Simulation summary

Task: estimate the PBE0 result for Ca on Ga's site next to Si on Ga's site in beta-Ga2O3 (C2/m).
Answer: transition level above valence band (+1/0) 0.88 eV

Q: What does HSE06 give for a fluorine-for-selenium substitution in AgLaBaSe₂S (Cmcm)?
A: The transition level above valence band (+1/0) is 2.26 eV and the transition level below conduction band (+1/0) is 0.05 eV.

Task: estimate the HSE06 result for Ga vacancy in GaAlO3 (R32) (remark: further charges may be stable).
Answer: transition level above valence band (-1/-2) 1.77 eV, transition level below conduction band (-1/-2) 4.26 eV, transition level above valence band (-2/-3) 2.08 eV and transition level below conduction band (-2/-3) 3.95 eV

Task: estimate the DD-RSH-CAM result for a vacancy on the silver sublattice in InCd₂AgSe₄ (I-42m) (remark: further charges may be stable).
Answer: transition level above valence band (+1/-1) 0.25 eV and transition level below conduction band (+1/-1) 1.39 eV

Q: What does r²SCAN+rVV10 with HSE06 band edges give for a fluorine-for-tellurium substitution in MgBaTe₂ (Pnma) (Wyck. 4c, x/a = 0.13, y/b = 0.25, z/c = 0.75) (remark: further charges may be stable)?
A: The transition level above valence band (+1/-1) is 1.90 eV and the transition level below conduction band (+1/-1) is 0.05 eV.

Q: What does r²SCAN+rVV10 with HSE06 band edges give for a vacancy on the arsenic sublattice in Ba₃Si₂As₄ (C2/c) (8f site at (0.24, 0.43, 0.25)) (remark: further charges may be stable)?
A: The transition level above valence band (+3/+1) is 0.18 eV, the transition level below conduction band (+3/+1) is 1.14 eV, the transition level above valence band (+1/0) is 1.31 eV and the transition level below conduction band (+1/0) is 0.02 eV.

Task: estimate the HSE06 result for F on O's site in rutile GeO2 (P42/mnm) (remark: further charges may be stable).
Answer: transition level above valence band (+1/0) 3.74 eV and transition level below conduction band (+1/0) 0.02 eV

Task: estimate the r²SCAN with HSE06 band edges result for a magnesium-on-tellurium antisite defect in MgTeO₄ (P2/c) (remark: further charges may be stable).
Answer: transition level above valence band (0/-1) 1.49 eV, transition level below conduction band (0/-1) 2.13 eV, transition level above valence band (-1/-2) 2.19 eV and transition level below conduction band (-1/-2) 1.42 eV

Q: What does r²SCAN with HSE06 band edges give for hydrogen at an interstitial site in Ga₂CaP₂ (P6₃/mmc)?
A: The transition level above valence band (0/-1) is 0.01 eV and the transition level below conduction band (0/-1) is 0.75 eV.

Task: estimate the r²SCAN result for As on Si's site in amorphous Si4O5N2 (mean over sites) (remark: the same calculation in HSE06 failed its lab check in oxides; a learned potential made the glass).
Answer: transition level above valence band (+1/0) 1.60 eV, transition level above valence band (0/-1) 1.14 eV and transition level above valence band (+1/-1) 1.37 eV

Q: What does r²SCAN with HSE06 band edges give for a silicon-for-gallium substitution in Ga₃LaCaS₇ (P2₁) (2a position with (x, y, z) = (0.45, 0.5, 0.9))?
A: The transition level above valence band (+1/-1) is 2.57 eV and the transition level below conduction band (+1/-1) is 0.76 eV.

Task: estimate the HSE06 result for a titanium-for-zinc substitution in wurtzite ZnO (P6₃mc) (remark: further charges may be stable).
Answer: transition level above valence band (+2/+1) 2.40 eV, transition level below conduction band (+2/+1) 0.13 eV and transition level below conduction band (+1/0) 0.03 eV

Task: estimate the r²SCAN result for Ca on Y's site next to Ca on Y's site in cubic Y2O3 (Ia-3).
Answer: transition level above valence band (0/-2) 0.34 eV

Task: estimate the r²SCAN with HSE06 band edges result for Y vacancy in tetragonal YOF (P4/nmm).
Answer: transition level above valence band (+3/+2) 0.74 eV, transition level below conduction band (+3/+2) 5.89 eV, transition level above valence band (-2/-3) 2.29 eV and transition level below conduction band (-2/-3) 4.34 eV

Q: What does r²SCAN+rVV10 with HSE06 band edges give for a fluorine-for-sulfur substitution in TiBa₃S₅ (I4/mcm) (Wyck. 4c, x/a = 0, y/b = 0, z/c = 0)?
A: The transition level above valence band (+1/0) is 2.11 eV and the transition level below conduction band (+1/0) is 0.10 eV.

Q: What does HSE06 give for a vanadium-for-niobium substitution in double perovskite NbDySr₂O₆ (remark: 4f levels left out)?
A: The transition level above valence band (+2/0) is 1.17 eV, the transition level below conduction band (+2/0) is 3.70 eV, the transition level above valence band (0/-1) is 2.59 eV, the transition level below conduction band (0/-1) is 2.29 eV, the transition level above valence band (-1/-2) is 3.62 eV and the transition level below conduction band (-1/-2) is 1.25 eV.